- As₄SiSnZn₂ [I4̄], substitutional Ni on the Sn site: r²SCAN with HSE06 band edges (remark: further charges may be stable) acceptor level (0/-1) above E_v 0.28 eV, acceptor level (0/-1) below E_c 1.08 eV, double acceptor level (-1/-2) above E_v 0.94 eV, double acceptor level (-1/-2) below E_c 0.43 eV
- InGa3AlN5 [R3m], +0.8% biaxial strain in the (0001) plane: HSE06 hybrid DFT strain along the (0001) plane normal -0.357 %
- O₆SrTa₂ [C2/m], electrons as charge carriers: r²SCAN + SOC Seebeck coefficient α for a doping density of 1e+18/cm³ at 900 K -758 uV/K, Seebeck coefficient α for a doping density of 1e+19/cm³ at 900 K -560 uV/K, Seebeck coefficient α for a doping density of 1e+20/cm³ at 900 K -364 uV/K, Seebeck coefficient α for a doping density of 1e+21/cm³ at 900 K -180 uV/K
- Ta2PtS6 [C2/m], (40-1) surface, ending in S over S, Ta, S and Pt: r²SCAN+rVV10 vacuum work function 5.77 eV